Computed values

compound; symmetry; case; theory; result; measured
orthorhombic dimagnesium silicide (Mg₂Si); Pnma; -; DFT (r2SCAN); "convex hull distance ΔE_hull 89 meV atom⁻¹; E_coh per atom 2.81 eV per atom; density of states at the Fermi energy 0.12 per eV per atom; unrenormalized Sommerfeld coefficient γ0 0.87 mJ/(mol K²); density 2.17 g/cm^3"; Mg2Si (cubic, Fm-3m): density = 1.99 g/cm³ (298 K)
monoclinic PdPtBi₂O₈; P2/m; +0.5% biaxial strain in the (100) plane; PBEsol+DMFT; Sommerfeld coefficient 12.70 mJ/(mol K²); -
monoclinic Pd₂Bi₅; C2/c; -; r2SCAN+rVV10; "convex hull distance ΔE_hull 77 meV atom⁻¹; E_coh per atom 3.20 eV per atom; density of states at the Fermi energy 0.45 per eV per atom; unrenormalized Sommerfeld coefficient γ0 7.42 mJ/(mol K²); density 11.58 g/cm^3; formation enthalpy with spin-orbit coupling -0.083 eV per atom"; -
orthorhombic Mg₄AuBi; Pmc2₁; -; DFT (r2SCAN); "convex hull distance ΔE_hull 48 meV atom⁻¹; E_coh per atom 2.45 eV per atom; density of states at the Fermi energy 0.23 per eV per atom; unrenormalized Sommerfeld coefficient γ0 3.24 mJ/(mol K²); density 6.19 g/cm^3; formation enthalpy with spin-orbit coupling -0.361 eV per atom"; -
orthorhombic Sc₂AsSe; Pmmn; -; DFT (PBEsol); "softest optical mode frequency at q = 0 (negative if unstable) 86.97 1/cm; mean coefficient of linear thermal expansion at T = 300 K 11.39 10⁻⁶/K; Grüneisen parameter at 300 K 1.553; Cp (300 K) 95.92 J/(mol K); S at 298.15 K 125.04 J/(mol K)"; -
tetragonal ScCoIr₂B; P4/mmm; -; DFT (r2SCAN); "convex hull distance ΔE_hull 92 meV atom⁻¹; E_coh per atom 6.47 eV per atom; density of states at the Fermi energy 0.28 per eV per atom; unrenormalized Sommerfeld coefficient γ0 3.30 mJ/(mol K²); density 12.44 g/cm^3; formation enthalpy with spin-orbit coupling -0.608 eV per atom"; -
cubic CaCo₄Sn₁₂; Im3̄; -; DFT (r2SCAN); "convex hull distance ΔE_hull 141 meV atom⁻¹; E_coh per atom 3.49 eV per atom; density of states at the Fermi energy 0.54 per eV per atom; unrenormalized Sommerfeld coefficient γ0 21.4 mJ/(mol K²); density 7.28 g/cm^3; formation enthalpy with spin-orbit coupling 0.044 eV per atom"; -
MgRhCuGa; Pmmm; -; DFT (r2SCAN); "convex hull distance ΔE_hull 106 meV atom⁻¹; E_coh per atom 3.87 eV per atom; density of states at the Fermi energy 0.45 per eV per atom; unrenormalized Sommerfeld coefficient γ0 4.28 mJ/(mol K²); density 7.78 g/cm^3"; -
tetragonal diarsenic pentoxide (As2O5); -; -; DFT (r2SCAN); "constant-volume heat capacity at 50 K 12.6 J/(mol K); constant-volume heat capacity at 100 K 39.9 J/(mol K); constant-volume heat capacity at 200 K 88.2 J/(mol K); constant-volume heat capacity at 298 K 118.3 J/(mol K); constant-volume heat capacity at 600 K 154.7 J/(mol K); constant-volume heat capacity at 1000 K 166.6 J/(mol K)"; As2O5 (P212121): heat capacity = 27.8 cal/(mol K) (298 K)
ScIr4CuGa2; P4/mmm; -; DFT (r2SCAN); "convex hull distance ΔE_hull 25 meV atom⁻¹; E_coh per atom 5.81 eV per atom; density of states at the Fermi energy 0.30 per eV per atom; unrenormalized Sommerfeld coefficient γ0 5.68 mJ/(mol K²); density 14.95 g/cm^3; formation enthalpy with spin-orbit coupling -0.520 eV per atom"; -
trigonal TaW₄MoP₆; P3m1; -; PBEsol+DMFT; Sommerfeld coefficient 19.70 mJ/(mol K²); -
cubic Cu₃AlTe₄; P4̄3m; -; DFT (r2SCAN); "convex hull distance ΔE_hull 56 meV atom⁻¹; E_coh per atom 3.25 eV per atom; density of states at the Fermi energy 0.65 per eV per atom; unrenormalized Sommerfeld coefficient γ0 12.32 mJ/(mol K²); density 6.10 g/cm^3; formation enthalpy with spin-orbit coupling -0.200 eV per atom"; -